Mg2AgSn [P4/mmm], (100) surface, ending in 2 Mg over AgSn and, on the other side, ending in AgSn over 2 Mg
functional: r2SCAN
average surface formation energy: 0.82 J/m²
half the trace of the mean surface stress tensor (tensile positive): 0.8 N/m

Ti4N3 [Cmmm, No. 65], (110) face, outermost layer N, subsurface 2 Ti and, on the other side, outermost layer 2 Ti, subsurface 2 N
functional: r2SCAN
average surface formation energy: 2.92 J/m²
half the trace of the mean surface stress tensor (tensile positive): 0.7 N/m